Computed values

When tetragonal Y₅Zn₂Sb (I4/mcm, no. 140) is calculated with DFT (r2SCAN), the plasma frequency is 1.75 eV, the rms Fermi velocity is 2.33 ×10⁵ m/s, the resistivity times mean free path is 40.0 ×10⁻¹⁶ Ω m², the lowest plasma frequency is 1.72 eV, the highest plasma frequency is 1.81 eV and the resistivity times mean free path along best axis is 38.0 ×10⁻¹⁶ Ω m².